r2SCAN+rVV10 predicts that amorphous Ti–La–Zr–O (28.8 at.% Ti, 3.4 at.% La, 1.7 at.% Zr and 66.1 at.% O) (remark: a learned potential made the glass; this method failed its lab check; its conductivities tend to be low) has a Allen-Feldman thermal conductivity (600 K) of 1.33 W/(m K).
r2SCAN+rVV10 gives amorphous Sn–Si–W–O (26 at.% Sn, 3.9 at.% Si, 2.6 at.% W and 67.5 at.% O) (remark: a learned potential made the glass; this method failed its lab check; its conductivities tend to be low) a Allen-Feldman thermal conductivity (100 K) of 0.396 W/(m K), a Allen-Feldman thermal conductivity (150 K) of 0.528 W/(m K), a Allen-Feldman thermal conductivity (200 K) of 0.617 W/(m K), a Allen-Feldman thermal conductivity (250 K) of 0.679 W/(m K), a Allen-Feldman thermal conductivity (400 K) of 0.777 W/(m K) and a Allen-Feldman thermal conductivity (500 K) of 0.807 W/(m K).
r2SCAN+rVV10 gives amorphous Sn34Ga33Zn33 oxide (remark: a learned potential made the glass; this method failed its lab check; its conductivities tend to be low) a Allen-Feldman thermal conductivity (600 K) of 0.931 W/(m K).
r2SCAN+rVV10 gives amorphous Zr70Y21Hf9 oxynitride with 8% N (remark: a learned potential made the glass; this method failed its lab check; its conductivities tend to be low) a Allen-Feldman thermal conductivity (600 K) of 1.16 W/(m K).
r2SCAN+rVV10 gives amorphous Hf90Al10 oxynitride with 50% N (remark: a learned potential made the glass; this method failed its lab check; its conductivities tend to be low) a Allen-Feldman thermal conductivity (100 K) of 0.392 W/(m K), a Allen-Feldman thermal conductivity (150 K) of 0.532 W/(m K), a Allen-Feldman thermal conductivity (200 K) of 0.645 W/(m K), a Allen-Feldman thermal conductivity (250 K) of 0.730 W/(m K), a Allen-Feldman thermal conductivity (400 K) of 0.874 W/(m K) and a Allen-Feldman thermal conductivity (500 K) of 0.920 W/(m K).
r2SCAN+rVV10 gives amorphous Si90Zr10 oxynitride with 20% N (remark: a learned potential made the glass; this method failed its lab check; its conductivities tend to be low) a Allen-Feldman thermal conductivity (600 K) of 1.08 W/(m K).
r2SCAN+rVV10 gives amorphous InGeSe (atomic ratio In:Ge:Se = 6:5:89) (remark: a learned potential made the glass; this method failed its lab check; its conductivities tend to be low) a Allen-Feldman thermal conductivity (600 K) of 0.136 W/(m K).
r2SCAN+rVV10 gives amorphous Si–O–N (39.9 at.% Si, 20.4 at.% O and 39.6 at.% N) (remark: a learned potential made the glass; this method failed its lab check; its conductivities tend to be low) a Allen-Feldman thermal conductivity (100 K) of 0.471 W/(m K), a Allen-Feldman thermal conductivity (150 K) of 0.760 W/(m K), a Allen-Feldman thermal conductivity (200 K) of 0.986 W/(m K), a Allen-Feldman thermal conductivity (250 K) of 1.16 W/(m K), a Allen-Feldman thermal conductivity (400 K) of 1.47 W/(m K) and a Allen-Feldman thermal conductivity (500 K) of 1.58 W/(m K).
r2SCAN+rVV10 predicts that amorphous GaTeSe (atomic ratio Ga:Te:Se = 28:66:6) (remark: a learned potential made the glass; this method failed its lab check; its conductivities tend to be low) has a Allen-Feldman thermal conductivity (100 K) of 0.124 W/(m K), a Allen-Feldman thermal conductivity (150 K) of 0.129 W/(m K), a Allen-Feldman thermal conductivity (200 K) of 0.130 W/(m K), a Allen-Feldman thermal conductivity (250 K) of 0.131 W/(m K), a Allen-Feldman thermal conductivity (400 K) of 0.132 W/(m K) and a Allen-Feldman thermal conductivity (500 K) of 0.133 W/(m K).
r2SCAN+rVV10 gives amorphous GeSeS (atomic ratio Ge:Se:S = 7:68:25) (remark: a learned potential made the glass; this method failed its lab check; its conductivities tend to be low) a Allen-Feldman thermal conductivity (600 K) of 0.129 W/(m K).
r2SCAN+rVV10 gives amorphous SiAsTeS (atomic ratio Si:As:Te:S = 6:27:49:18) (remark: a learned potential made the glass; this method failed its lab check; its conductivities tend to be low) a Allen-Feldman thermal conductivity (100 K) of 0.124 W/(m K), a Allen-Feldman thermal conductivity (150 K) of 0.130 W/(m K), a Allen-Feldman thermal conductivity (200 K) of 0.132 W/(m K), a Allen-Feldman thermal conductivity (250 K) of 0.133 W/(m K), a Allen-Feldman thermal conductivity (400 K) of 0.134 W/(m K) and a Allen-Feldman thermal conductivity (500 K) of 0.135 W/(m K).
r2SCAN+rVV10 gives amorphous Ti–La–Nb–O (26.6 at.% Ti, 4.4 at.% La, 2.7 at.% Nb and 66.4 at.% O) (remark: a learned potential made the glass; this method failed its lab check; its conductivities tend to be low) a Allen-Feldman thermal conductivity (600 K) of 1.28 W/(m K).
r2SCAN+rVV10 gives amorphous BC:H (60 at.% B, 7 at.% C and 33 at.% H, density 1.481 g/cm³) (remark: a learned potential made the glass; the alloy has partly unmixed; this method failed its lab check; its conductivities tend to be low) a Allen-Feldman thermal conductivity (100 K) of 0.242 W/(m K), a Allen-Feldman thermal conductivity (150 K) of 0.353 W/(m K), a Allen-Feldman thermal conductivity (200 K) of 0.448 W/(m K), a Allen-Feldman thermal conductivity (250 K) of 0.526 W/(m K), a Allen-Feldman thermal conductivity (400 K) of 0.677 W/(m K) and a Allen-Feldman thermal conductivity (500 K) of 0.732 W/(m K).
r2SCAN+rVV10 gives amorphous Hf58Mg42 oxide (remark: a learned potential made the glass; this method failed its lab check; its conductivities tend to be low) a Allen-Feldman thermal conductivity (600 K) of 1.00 W/(m K).
r2SCAN+rVV10 predicts that amorphous Zr–Hf–O (26.7 at.% Zr, 6.7 at.% Hf and 66.7 at.% O) (remark: a learned potential made the glass; this method failed its lab check; its conductivities tend to be low) has a Allen-Feldman thermal conductivity (600 K) of 1.16 W/(m K).
r2SCAN+rVV10 gives amorphous Hf44Y31Al25 oxide (remark: a learned potential made the glass; this method failed its lab check; its conductivities tend to be low) a Allen-Feldman thermal conductivity (100 K) of 0.403 W/(m K), a Allen-Feldman thermal conductivity (150 K) of 0.566 W/(m K), a Allen-Feldman thermal conductivity (200 K) of 0.689 W/(m K), a Allen-Feldman thermal conductivity (250 K) of 0.778 W/(m K), a Allen-Feldman thermal conductivity (400 K) of 0.922 W/(m K) and a Allen-Feldman thermal conductivity (500 K) of 0.967 W/(m K).
r2SCAN+rVV10 gives amorphous Hf–Ba–O (28.1 at.% Hf, 7.9 at.% Ba and 64 at.% O) (remark: a learned potential made the glass; this method failed its lab check; its conductivities tend to be low) a Allen-Feldman thermal conductivity (100 K) of 0.361 W/(m K), a Allen-Feldman thermal conductivity (150 K) of 0.476 W/(m K), a Allen-Feldman thermal conductivity (200 K) of 0.561 W/(m K), a Allen-Feldman thermal conductivity (250 K) of 0.623 W/(m K), a Allen-Feldman thermal conductivity (400 K) of 0.723 W/(m K) and a Allen-Feldman thermal conductivity (500 K) of 0.753 W/(m K).
r2SCAN+rVV10 predicts that amorphous Ta27Te73 oxide (remark: a learned potential made the glass; this method failed its lab check; its conductivities tend to be low) has a Allen-Feldman thermal conductivity (100 K) of 0.306 W/(m K), a Allen-Feldman thermal conductivity (150 K) of 0.399 W/(m K), a Allen-Feldman thermal conductivity (200 K) of 0.465 W/(m K), a Allen-Feldman thermal conductivity (250 K) of 0.514 W/(m K), a Allen-Feldman thermal conductivity (400 K) of 0.595 W/(m K) and a Allen-Feldman thermal conductivity (500 K) of 0.621 W/(m K).
r2SCAN+rVV10 gives amorphous Nb–Ba–Si–O (17.7 at.% Nb, 9 at.% Ba, 6.7 at.% Si and 66.6 at.% O) (remark: a learned potential made the glass; this method failed its lab check; its conductivities tend to be low) a Allen-Feldman thermal conductivity (100 K) of 0.322 W/(m K), a Allen-Feldman thermal conductivity (150 K) of 0.416 W/(m K), a Allen-Feldman thermal conductivity (200 K) of 0.480 W/(m K), a Allen-Feldman thermal conductivity (250 K) of 0.528 W/(m K), a Allen-Feldman thermal conductivity (400 K) of 0.609 W/(m K) and a Allen-Feldman thermal conductivity (500 K) of 0.636 W/(m K).
r2SCAN+rVV10 predicts that amorphous SiTe (atomic ratio Si:Te = 48:52) (remark: a learned potential made the glass; this method failed its lab check; its conductivities tend to be low) has a Allen-Feldman thermal conductivity (100 K) of 0.120 W/(m K), a Allen-Feldman thermal conductivity (150 K) of 0.130 W/(m K), a Allen-Feldman thermal conductivity (200 K) of 0.136 W/(m K), a Allen-Feldman thermal conductivity (250 K) of 0.140 W/(m K), a Allen-Feldman thermal conductivity (400 K) of 0.144 W/(m K) and a Allen-Feldman thermal conductivity (500 K) of 0.145 W/(m K).
r2SCAN+rVV10 predicts that amorphous GaTe (atomic ratio Ga:Te = 12:88) (remark: a learned potential made the glass; this method failed its lab check; its conductivities tend to be low) has a Allen-Feldman thermal conductivity (100 K) of 0.127 W/(m K), a Allen-Feldman thermal conductivity (150 K) of 0.131 W/(m K), a Allen-Feldman thermal conductivity (200 K) of 0.133 W/(m K), a Allen-Feldman thermal conductivity (250 K) of 0.133 W/(m K), a Allen-Feldman thermal conductivity (400 K) of 0.134 W/(m K) and a Allen-Feldman thermal conductivity (500 K) of 0.134 W/(m K).
r2SCAN+rVV10 predicts that amorphous GeSiSeS (atomic ratio Ge:Si:Se:S = 25:8:33:34) (remark: a learned potential made the glass; this method failed its lab check; its conductivities tend to be low) has a Allen-Feldman thermal conductivity (600 K) of 0.176 W/(m K).
r2SCAN+rVV10 predicts that amorphous SnGeSbTe (atomic ratio Sn:Ge:Sb:Te = 15:50:5:30) (remark: a learned potential made the glass; this method failed its lab check; its conductivities tend to be low) has a Allen-Feldman thermal conductivity (600 K) of 0.196 W/(m K).
r2SCAN+rVV10 predicts that amorphous Hf–La–Si–O (13.4 at.% Hf, 11.6 at.% La, 10.2 at.% Si and 64.7 at.% O) (remark: a learned potential made the glass; this method failed its lab check; its conductivities tend to be low) has a Allen-Feldman thermal conductivity (600 K) of 0.739 W/(m K).